First-principles data

| compound | space group | theory | remark | result |
|---|---|---|---|---|
| Ti₅Ga₂Si | #140 | r²SCAN | - | magnetic moment 4.2 μB/formula unit |
| Mo₃Ni₂P | #227 | GGA-PBE | - | magnetic moment 0.00 μB per formula unit |
| VWN₂ | #156 | rSCAN | another spin order may be lower | total spin moment 0.80 μB/formula unit |
| Os₂HfGe | #225 | r²SCAN | - | net moment 0.00 μB per formula unit |
| Ni₃PdO₄ | #221 | r2SCAN+U | - | total spin moment 0.00 μB/formula unit |
| ThMnCoSn₂ | #139 | r²SCAN | the magnetic order is undecided | magnetic moment 0.00 μB per formula unit |
| Sc₅Co₄Ga | #123 | r²SCAN | - | net magnetic moment per formula unit 0.00 μB |
| Pt₈Si | #139 | r²SCAN | - | net magnetic moment 0.00 μB per formula unit |